Within r2SCAN, RbKAgSb (space group P-6m2) is found to have a volume of the conventional unit cell (8 atoms) of 277.2 Å³.
MnZr3O (space group Pm-3m) was studied in HISS, where its unit-cell volume equals 88.53 Å³ and its number of formula units Z equals 1.
Within r2SCAN, HgZn3S4 (space group P-43m) is found to have a volume of the conventional unit cell (8 atoms) of 168.2 Å³.
LiCd2InTe4 (space group I-42m) was studied in HSE06+D3, where its unit cell volume equals 513.4 Å³ and its number of formula units Z equals 2.
Within HSE06, InCuTi (space group P63/mmc) is found to have a conventional cell volume (Z = 2) of 99.93 Å³ and a volume per atom of 16.65 Å³.
SiSe2 (silicon diselenide) (space group I-42d) was studied in r2SCAN+rVV10, where its unit cell volume equals 306.7 Å³, its number of atoms in the cell equals 12 and its volume per atom equals 25.56 Å³.
Within r2SCANh, δ-lithium aluminum oxide is found to have a cell volume V of 122.9 Å³, a number of atoms in the cell of 16 and a volume per atom of 7.680 Å³.
AlZr3Ti2 (space group R32) was studied in PBEsol, where its cell volume V (hexagonal axes) equals 350.1 Å³ and its number of formula units Z equals 3.
Within PBE, PtMnGeSi (space group P21) is found to have a volume of the conventional unit cell of 114.9 Å³ and a number of atoms in the cell of 8.
Within r2SCAN, Zr2AgAuIn4 (space group Amm2) is found to have a unit cell volume of 333.6 Å³, a number of atoms in the cell of 16 and a volume per atom of 20.85 Å³.
Within HSE06, Zn4SSe3 (space group Pmc21) is found to have a unit-cell volume (16 atoms) of 357.0 Å³.
Within PBEsol, MoTaN (space group P4/nmm) is found to have a conventional cell volume of 72.82 Å³ and a number of formula units Z of 2.